Q: What does r²SCAN give for LuMnB2 (space group Pnma)?
A: The volume is 11.6 Å³/atom.